## orthorhombic titanium aluminum arsenide (TiAlAs₂) [Pmn2₁, #31]
PET-MAD, harmonic, at constant volume, on a structure that the potential relaxed and DFT didn't results
MLIP harmonic C_V(298 K): 90.0 J/(mol K)

## monoclinic LaCdAl intermetallic [C2/m, #12]
a learned potential, harmonic, at constant volume, without any electrons' part, on a structure that the potential relaxed and DFT didn't results
MLIP harmonic C_V(298 K): 71.4 J/(mol K)

## Ni2Ir2S5 [I-4]
PET-OMat, harmonic, at constant volume, on a structure that the potential relaxed and DFT didn't results
MLIP harmonic C_V(298 K): 198.9 J/(mol K)

## OsPTe [P21/c], element: Te
a learned potential, harmonic, at constant volume, on a structure that the potential relaxed and DFT didn't results
MLIP harmonic C_V(298 K): 66.0 J/(mol K)

## monoclinic barium molybdenum sulfide (BaMoS₃) [P2₁/m, #11]
PET-MAD, harmonic, at constant volume, on a structure that the potential relaxed and DFT didn't results
MLIP harmonic C_V(298 K): 112.0 J/(mol K)

## Hf6Al7 [R-3m]
a learned potential, harmonic, at constant volume, without any electrons' part, on a structure that the potential relaxed and DFT didn't results
MLIP harmonic C_V(298 K): 296 J/(mol K)

## orthorhombic strontium hafnium tin sulfide (SrHfSnS₅) [Pbam, #55]
PET-MAD, harmonic, at constant volume, on a structure that the potential relaxed and DFT didn't results
MLIP harmonic C_V(298 K): 183.2 J/(mol K)

## monoclinic lanthanum beryllium oxide (La₂BeO₄) [P2₁/c, #14]
a learned potential, harmonic, at constant volume, without any electrons' part, on a structure that the potential relaxed and DFT didn't results
MLIP harmonic C_V(298 K): 132.3 J/(mol K)